Simulation summary

cubic Cr3Pd (Pm-3n, No. 223) | DFT (r2SCAN) | unit cell volume (Z = 2) 98.04 Å³ | volume per atom 12.26 Å³
tetragonal Ba2HfO4 (I4/mmm, No. 139) | PET-OMat-S (machine-learned potential) | unit cell volume (Z = 2) 239.4 Å³
hexagonal YbNi2Ge (P63/mmc, No. 194) | DFT (r2SCAN) | unit cell volume 131.4 Å³ | number of atoms in the cell 8
orthorhombic Be8Hf3Zr (Fmmm, No. 69) | hybrid DFT (HSE06) | unit cell volume 634.0 Å³ | number of formula units Z 4
AuAgZn2 (P4/mmm) | MACE-MPA-0 (machine-learned potential) | unit cell volume (Z = 1) 64.32 Å³
monoclinic LiS8 (C2/m, No. 12) | HSE06+D3(BJ) | unit cell volume 351.1 Å³ | number of atoms in the cell 18 | volume per atom 19.51 Å³
La6PuO12 (R-3) | r²SCAN+U | unit cell volume (hexagonal axes, 57 atoms) 945.6 Å³ | volume per atom 16.59 Å³
cubic titanium monoarsenide (F-43m, No. 216) | DFT-PBE | unit cell volume 191.6 Å³ | number of formula units Z 4
tetragonal ZrSnO4 (I-4m2, No. 119) | rigid-ion Morse (force field) | unit cell volume 165.3 Å³ | number of formula units Z 2 | volume per atom 13.77 Å³
triclinic Mg6ZnBe5Si6O24 (P1, No. 1) | DFT (r2SCAN) | unit cell volume (Z = 1) 451.1 Å³
cubic MoRu (Pm-3m, No. 221) | DFT (r2SCAN) | unit cell volume 29.87 Å³ | number of atoms in the cell 2 | volume per atom 14.93 Å³
tetragonal MgCu4P2 (P42/mnm, No. 136) | MACE-MPA-0 (machine-learned potential) | unit cell volume 193.5 Å³ | number of formula units Z 2 | volume per atom 13.82 Å³
triclinic NaNi17CuIn36Sn5 (P1, No. 1) | DFT (r2SCAN) | unit cell volume 1171 Å³ | number of formula units Z 1
tetragonal Ca4MgIn5 (P4/mmm, No. 123) | DFT (r2SCAN) | unit cell volume 270.6 Å³ | number of atoms in the cell 10 | volume per atom 27.06 Å³
hexagonal Zr2CuZn6 (P6/mmm, No. 191) | DFT-PBEsol | unit cell volume (9 atoms) 138.8 Å³ | volume per atom 15.42 Å³
orthorhombic K2BiNbO6 (Pmm2, No. 25) | MACE-MPA-0 (machine-learned potential) | unit cell volume 147.2 Å³ | number of atoms in the cell 10
ZrPd8 (I4/mmm) | hybrid DFT (HSE06) | unit cell volume 277.5 Å³ | number of atoms in the cell 18
tetragonal CuY2ScN (P4/mmm, No. 123) | vdW-DF2 | unit cell volume 104.3 Å³ | number of atoms in the cell 5
orthorhombic Li2AgAuTiS4 (I222, No. 23) | DFT (LDA) | unit cell volume (18 atoms) 346.4 Å³
CsGaUI6 (P-31c) | r²SCAN+U | unit cell volume (18 atoms) 967.9 Å³
orthorhombic silver metaniobate (Pbcm, No. 57) | r²SCAN+rVV10 | unit cell volume (Z = 8) 483.6 Å³
tetragonal FeTi2Ga2 (P4/mbm, No. 127) | DFT (r2SCAN) (remark: doubtful) | unit cell volume (Z = 2) 152.6 Å³
monoclinic Hf3Zn4Al2 (C2/m, No. 12) | DFT (r2SCAN) | unit cell volume (18 atoms) 302.0 Å³ | volume per atom 16.78 Å³
orthorhombic lanthanum indium oxide | DFT (r2SCAN) | unit cell volume 281.4 Å³ | number of formula units Z 4
orthorhombic Ho4NiRh3 (Pmmm, No. 47) | DFT (r2SCAN) | unit cell volume 153.0 Å³ | number of formula units Z 1
trigonal CdMg2As2 (P-3m1, No. 164) | SCAN | unit cell volume 109.5 Å³ | number of atoms in the cell 5
Ta4C5 (I4/m) | DFT (r2SCAN) | unit cell volume (Z = 2) 217.6 Å³
CoInSn (F-43m) | LAK | unit cell volume (Z = 4) 245.0 Å³
rhombohedral Ge9Sn5 (R3m, No. 160) | DFT (r2SCAN) | unit cell volume (hexagonal axes, Z = 3) 1139 Å³
orthorhombic Sr3CaRh2Ag2N2 (Fmmm, No. 69) | DFT-PBEsol | unit cell volume 832.2 Å³ | number of formula units Z 4
tetragonal CaRuSi (P4/nmm, No. 129) | DFT (r2SCAN) | unit cell volume (Z = 2) 120.2 Å³
MgZnCl4 (C2/m) | PET-OMat-S+D3(BJ) (machine-learned potential) | unit cell volume 518.1 Å³ | number of atoms in the cell 24 | volume per atom 21.59 Å³